DFT results

Task: estimate the PBEsol on HSE06 bands + spin-orbit coupling result for orthorhombic AlGa2NP2 in No. 44 (biaxially strained by -3% in the (001) plane) (remark: doubtful).
Answer: average μh in the strain plane at 300 K 198.0 cm²/(V s)